formula; space group; system; method; remark; result
PmPr2Cs3S6; C2/m; missing Pm atom; r2SCAN+rVV10 with HSE06 band edges; further charges may be stable; "unpaired electrons outside 4f shells (charge +3) 0.00; unpaired electrons outside 4f shells (charge +1) 0.00; unpaired electrons outside 4f shells (charge -2) 1; unpaired electrons outside 4f shells (charge -3) 0.00"
V2O5; Cc; substitutional Er on the vanadium site, crystallographic site 4a located at 0, 0.13, 0; r2SCAN with HSE06 band edges; -; "unpaired electrons outside 4f shells (charge +4) 2; unpaired electrons outside 4f shells (charge +3) 1; unpaired electrons outside 4f shells (charge +2) 0.00; unpaired electrons outside 4f shells (charge -2) 0.00"
TmNa2RbF6; R3; substitutional Ho on the Na site, crystallographic site 3a located at 0, 0, 0.22; r2SCAN with HSE06 band edges; -; "unpaired electrons outside 4f shells (charge +2) 0.00; unpaired electrons outside 4f shells (charge 0) 0.00; unpaired electrons outside 4f shells (charge -1) 1"
Ba2CaB2O6; C2/m; substitutional Gd on the Ca site; r2SCAN with HSE06 band edges; -; "unpaired electrons outside 4f shells (charge +1) 0.00; unpaired electrons outside 4f shells (charge 0) 1; unpaired electrons outside 4f shells (charge -1) 0.00"
SrTaF7; P21/m; Er on Sr's site; r2SCAN with HSE06 band edges; further charges may be stable; "unpaired electrons outside 4f shells (charge +1) 0.00; unpaired electrons outside 4f shells (charge 0) 1"